DFT results

Calculations on Sc2CAs (space group P63/mmc) with r2SCAN yield a wavelength (dip in reflectance) of 600 nm and a reflectance (dip in reflectance) of 45 %.
With r2SCAN, we obtain for U3Hf2ZrN6 (space group C2/m) an electrons per atom (filled shells, Zr 4d) of 2.3, a band centre from the Fermi level (filled shells, Zr 4d) of -3.95 eV, an electrons per atom (filled shells, N 2p) of 3.9 and a band centre from the Fermi level (filled shells, N 2p) of -4.60 eV.
With r2SCAN, we obtain for LaAgGa3 (space group I-4m2) a formation energy of -0.57 eV/atom.
With r²SCAN+rVV10, we obtain for GaS on BiITe a binding energy of 11.7 meV/Å², a spacing of 3.60 Å and an interface dipole of -0.0220 eV.
With r2SCAN, we obtain for Fr3HF2 (space group P-3m1) an elastic Debye temperature of 125.1 K.
With r²SCAN+rVV10, we obtain for amorphous Hf88Zr12 oxide (remark: a learned potential made the glass) a density of 9.06 g/cm³.
With r2SCAN, we obtain for HfTiAl (space group P-3m1) a bulk modulus of 113 GPa.
With r²SCAN, with independent particles, we obtain for bct indium a film's extinction coefficient k at 248 nm of 2.47 and a film's refractive index n at 248 nm of 0.20.
Calculations on Y3CuAl3Ge2 (space group P-62m) with r2SCAN yield a formation energy of -0.73 eV/atom.
Calculations on PaRu2Au (space group P4/mmm) with r2SCAN yield a plasma frequency of 5.49 eV, a rms Fermi velocity of 5.21 ×10⁵ m/s, a resistivity times mean free path of 9.35 ×10⁻¹⁶ Ω m², a lowest plasma frequency of 4.85 eV, a highest plasma frequency of 5.78 eV and a resistivity times mean free path along best axis of 8.19 ×10⁻¹⁶ Ω m².
Calculations on La2Pd4Pt2Si (space group I4/mmm) with r2SCAN yield a unscreened plasma energy of free electrons of 2.65 eV, a least unscreened plasma energy over polarisations of 2.27 eV, a lowest plasmon of 11.28 eV, a plasmonic quality −ε1/ε2 at 633 nm of 0.04, a sunlight absorbed by an opaque piece of 45 % and a daylight through a 10 nm film of 30 %.
Calculations on Mg4SnSe2Te3 (space group R3m) (-2% isotropic strain within the (0001) plane) with PBEsol yield a lowest optical phonon at the zone centre (negative if imaginary) of 47.92 cm⁻¹.
With r²SCAN+rVV10, we obtain for AgGaCl5 (space group C2/c) a band centre from the valence band top (filled shells, Cl 3p) of -2.14 eV.
Calculations on SnAs2Po4 (space group R-3m) with r²SCAN+rVV10 yield a resistivity times mean free path along worst axis of 245 ×10⁻¹⁶ Ω m².
Calculations on MoZn2 (space group Fd-3m) with r2SCAN yield a unscreened plasma energy of free electrons of 3.27 eV, a lowest plasmon of 17.31 eV, a sunlight absorbed by an opaque piece of 41 %, a daylight through a 10 nm film of 15 % and a mean interband ε2 from 800 to 2500 nm of 35.
Calculations on Pb4IF7 (space group Cmcm) with r2SCAN yield an energy above hull of 2 meV/atom, a cohesive energy of 3.90 eV/atom, a density of 7.90 g/cm³ and a formation energy with spin-orbit coupling of -2.217 eV/atom.